compound, space group, case, theory, frequency at 50% cumulative lattice thermal conductivity [cm-1], frequency at 90% cumulative lattice thermal conductivity [cm-1]
CsTmCoS3, Cmcm, at 300 K, r2SCAN+rVV10, 53, 120